DFT results

AgMg2GaTe4 in I-42m
functional: DFT-HSE06
smallest HSE06 direct gap between the first and second conduction bands near the band edge (up to 5 eV): 0.82 eV

orthorhombic Mg3As2 in No. 43, carriers: both
functional: DFT-HSE06
smallest HSE06 direct gap between the first and second conduction bands near the band edge (up to 5 eV): 0.23 eV
hole mass mh along the lowest-mass direction with the HSE06 hybrid functional: 0.43 m_e
mh* in the heaviest direction (HSE06): 0.76 m_e
assured DOS mass md* for holes from HSE06: 0.55 m_e
p-type Fermi surface complexity factor calculated with the HSE06 hybrid functional: 0.9
assured p-type complexity factor at the HSE06 level: 0.9